compound; symmetry; case; theory; result
GeC; R-3m, #166; uniaxially strained by +2.4% along [0001]; PBEsol on HSE06 bands with spin–orbit coupling; "mean mobility of electrons over crystal directions at 300 K 467.0 cm2/V·s; electron mobility parallel to the applied stress at 300 K 635.3 cm2/V·s; mean electron mobility transverse to the applied stress at 300 K 382.9 cm2/V·s"
AlBNP; R3m, #160; -; PBEsol on HSE06 bands with spin–orbit coupling; "mean mobility of electrons over crystal directions at 300 K 507.7 cm2/V·s; μe,ab (300 K) 462.8 cm2/V·s; electron mobility along the c axis at 300 K 597.4 cm2/V·s; Tr(μh)/3 at T = 300 K 163.0 cm2/V·s; hole mobility in the ab plane at 300 K 237.5 cm2/V·s"